Q: What does r²SCAN and r²SCAN+rVV10 give for SiP2Se6 (R3)?
A: The maximum Pockels coefficient r_max is 2.93 pm/V, the largest EO figure of merit n³r is 88.7 pm/V and the highest n³r normalized by the relative permittivity in the field direction is 6.41 pm/V.

Q: What does r²SCAN give for VMo5Cr4 (P4/mmm)?
A: The formation energy is 0.11 eV/atom.